{"formula": "trigonal HgMn₃Se₂Te₂", "sg": "P3m1, #156", "xc": "AM05", "remark": "not the ground state", "unit cell volume (Z = 1) [Å³]": 229.6}
{"formula": "cubic perovskite calcium stannate", "sg": "Pm3̄m, #221", "xc": "rigid-ion Morse (force field)", "unit cell volume [Å³]": 64.70, "number of formula units Z": 1}
{"formula": "orthorhombic WHf₅", "sg": "Cmmm, #65", "xc": "PET-MAD-S 1.6 (machine-learned potential)", "volume of the unit cell [Å³]": 253.4, "number of formula units Z": 2}
{"formula": "monoclinic CdAg₂GeTe₃Se", "sg": "Cm, #8", "xc": "HSE06", "volume of the conventional unit cell (Z = 2) [Å³]": 494.1}
{"formula": "Co3Bi2S2", "sg": "C2/m", "xc": "WC", "volume of the conventional unit cell [Å³]": 489.5, "number of formula units Z": 4}
{"formula": "cubic Zn₂HfMg", "sg": "Fm3̄m, #225", "xc": "MACE-MPA-0 (machine-learned potential)", "unit cell volume (Z = 4) [Å³]": 274.4}
{"formula": "cubic FeBa₂I₆", "sg": "Fm3̄m, #225", "xc": "PET-MAD-S 1.6 (machine-learned potential)", "unit cell volume [Å³]": 1298, "number of atoms in the cell": 36}
{"formula": "monoclinic YHOS", "sg": "P2₁/m, #11", "xc": "MACE-MPA-0 (machine-learned potential)", "unit-cell volume [Å³]": 127.0, "number of atoms in the cell": 8}
{"formula": "YIn5N6", "sg": "P-3m1", "xc": "PBEsol", "volume of the unit cell [Å³]": 154.3, "number of atoms in the cell": 12, "volume per atom [Å³]": 12.85}
{"formula": "cubic tellurium", "sg": "Pm3̄m, #221", "xc": "vdW-DF-cx", "unit cell volume (1 atom) [Å³]": 32.65, "volume per atom [Å³]": 32.65}
{"formula": "hexagonal GaMgLi₂", "sg": "P6₃/mmc, #194", "xc": "PBE", "unit-cell volume [Å³]": 155.7, "number of atoms in the cell": 8}
{"formula": "L12 YAl3", "sg": "Pm-3m", "xc": "LDA", "unit cell volume (4 atoms) [Å³]": 73.55}
{"formula": "monoclinic mercury tungstate", "sg": "C2/c, #15", "xc": "r²SCAN", "volume of the conventional unit cell (24 atoms) [Å³]": 328.3, "volume per atom [Å³]": 13.68}
{"formula": "NaTaO2", "sg": "P63/mmc", "xc": "r²SCAN", "unit cell volume (8 atoms) [Å³]": 86.64}
{"formula": "tetragonal CuAg₃", "sg": "P4/nmm, #129", "xc": "PBEsol", "unit cell volume (Z = 2) [Å³]": 122.7, "volume per atom [Å³]": 15.33}
{"formula": "orthorhombic Ni₂Co₂Pt₄Mn", "sg": "Immm, #71", "xc": "SevenNet-0 (machine-learned potential)", "volume of the unit cell [Å³]": 240.7, "number of atoms in the cell": 18, "volume per atom [Å³]": 13.37}
{"formula": "orthorhombic Cu₃YLa", "sg": "Cmcm, #63", "xc": "r²SCAN", "conventional cell volume (20 atoms) [Å³]": 418.0}
{"formula": "monoclinic Pt₂IBr₃", "sg": "Cc, #9", "xc": "HSE06+D3", "volume of the unit cell [Å³]": 625.2, "number of formula units Z": 4}
{"formula": "tetragonal ZnMgSi₂As₄", "sg": "I4̄, #82", "xc": "r2SCANh", "unit cell volume (16 atoms) [Å³]": 357.4}
{"formula": "tetragonal Nb₃Sr₂BaO₉", "sg": "P4/mmm, #123", "xc": "r²SCAN", "unit-cell volume (15 atoms) [Å³]": 200.5}
{"formula": "Ba3Pd4Ge4", "sg": "Immm", "xc": "r²SCAN", "volume of the conventional unit cell (Z = 2) [Å³]": 526.7}
{"formula": "CaCu5-type lanthanum pentanickel", "sg": "P6/mmm, #191", "xc": "r2SCAN0", "unit cell volume (6 atoms) [Å³]": 88.44}
{"formula": "orthorhombic VBaCsO₄", "sg": "Pnma, #62", "xc": "r²SCAN", "cell volume [Å³]": 514.9, "number of formula units Z": 4}
{"formula": "ZrSnTe", "sg": "I4/mmm", "xc": "r²SCAN", "cell volume V [Å³]": 295.4, "number of formula units Z": 4, "volume per atom [Å³]": 24.62}